formula & symmetry & method & result \\
\hline
Sc2AsPO8 & I-4m2 & LDA & conventional cell volume (24 atoms) 256.9 Å³ \\
Sr$_3$LaIn$_4$ intermetallic & P4/mmm & GGA-PBEsol & conventional cell volume 250.9 Å³; number of formula units Z 1; volume per atom 31.36 Å³ \\
RuIrO4 & I41md & r²SCAN & conventional cell volume (Z = 4) 252.0 Å³ \\
PtZn3 & I4/mmm & HSE & conventional cell volume 114.0 Å³; number of formula units Z 2 \\
ZrTe & P-6m2 & r2SCAN+rVV10 & conventional cell volume (Z = 1) 47.96 Å³ \\
potassium sodium calcium hydride KNaCa$_2$H$_6$ & Pmc2$_1$ & r²SCAN & conventional cell volume 324.6 Å³; number of formula units Z 2 \\
yttrium platinum arsenide YPtAs & P$\bar{6}$m2 & PBEsol+SOC & conventional cell volume (Z = 1) 59.18 Å³; volume per atom 19.73 Å³ \\
CCr$_2$Sc$_2$Si$_2$ & C2/m & GGA-PBEsol & conventional cell volume (Z = 2) 194.8 Å³ \\
magnesium zinc sulfide MgZn$_3$S$_4$ & P3m1 & GGA-PBEsol & conventional cell volume 160.2 Å³; number of formula units Z 1 \\
MgGd3O & R-3m & r²SCAN & conventional cell volume (hexagonal axes) 349.2 Å³; number of formula units Z 3 \\
AsLi$_{60}$O$_{60}$Ta$_{11}$ & C2/m & r²SCAN & conventional cell volume 2534 Å³; number of formula units Z 2 \\
InAlSb2 & R3m & PET-OMAD-S (machine-learned potential) & conventional cell volume (hexagonal axes, 12 atoms) 381.0 Å³ \\
B$_4$C$_2$Ce$_2$CoIr$_3$ & C222 & SevenNet-l3i5 (machine-learned potential) & conventional cell volume (24 atoms) 298.7 Å³ \\
platinum beryllium silicide PtBeSi & C222$_1$ & r²SCAN & conventional cell volume (12 atoms) 160.7 Å³ \\
antifluorite K$_2$Te & - & GGA-PBEsol & conventional cell volume (12 atoms) 531.4 Å³; volume per atom 44.28 Å³ \\
MnNiZn$_4$Cd$_2$ intermetallic & P4/mmm & GGA-PBEsol & conventional cell volume (Z = 1) 116.7 Å³; volume per atom 14.59 Å³ \\
titanium indium bromide TiInBr$_6$ & R$\bar{3}$ & r²SCAN & conventional cell volume (hexagonal axes) 687.9 Å³; number of formula units Z 3; volume per atom 28.66 Å³ \\
indium molybdenum sulfide In$_2$MoS$_2$ & P$\bar{3}$m1 & r2SCAN+rVV10 & conventional cell volume (20 atoms) 423.0 Å³ \\
cesium lead cadmium bromide Cs$_2$PbCdBr$_6$ & Pmm2 & SevenNet-l3i5 (machine-learned potential) & conventional cell volume 398.9 Å³; number of atoms in the cell 10 \\
Sc$_2$Pd$_2$HgAu intermetallic & Amm2 & PET-MAD-S 1.6 (machine-learned potential) & conventional cell volume 216.4 Å³; number of formula units Z 2; volume per atom 18.03 Å³ \\
niobium phosphide NbP & P$\bar{6}$m2 & rSCAN & conventional cell volume 31.87 Å³; number of atoms in the cell 2 \\
MgSnS2 & Pnma & r²SCAN & conventional cell volume 390.7 Å³; number of atoms in the cell 16; volume per atom 24.42 Å³ \\
FePt$_4$Ni$_4$ intermetallic & I4/mmm & r²SCAN & conventional cell volume (18 atoms) 233.7 Å³ \\
Ni$_3$P$_6$Pb$_2$Si$_3$ & I$\bar{4}$3m & GGA-PBE & conventional cell volume (56 atoms) 985.6 Å³ \\
Cs$_3$KO$_6$Te$_2$ & P$\bar{3}$m1 & r2SCAN+rVV10 & conventional cell volume 288.0 Å³; number of formula units Z 1; volume per atom 24.00 Å³ \\
β-tin Si & I4$_1$/amd & PET-OMAD-S (machine-learned potential) & conventional cell volume (4 atoms) 60.18 Å³; volume per atom 15.04 Å³ \\
GeN$_7$Sc$_7$ & P4/mmm & r²SCAN & conventional cell volume (Z = 1) 181.3 Å³ \\
AlBP$_2$ & P3m1 & GGA-PBE & conventional cell volume (4 atoms) 64.50 Å³; volume per atom 16.13 Å³ \\
KMnGa$_2$(PO$_4$)$_3$·2H$_2$O & C2/c & r2SCAN+U & conventional cell volume (Z = 4) 1160 Å³ \\
barium zirconium oxide BaZrO$_3$ & I4/mcm & GGA-PBEsol & conventional cell volume (Z = 4) 291.8 Å³; volume per atom 14.59 Å³ \\
Br$_2$INa & R$\bar{3}$m & GGA-PBEsol & conventional cell volume (hexagonal axes) 445.4 Å³; number of atoms in the cell 12 \\
niobium nickel carbide Nb$_3$Ni$_3$C & Fd$\bar{3}$m & r²SCAN & conventional cell volume 1448 Å³; number of atoms in the cell 112 \\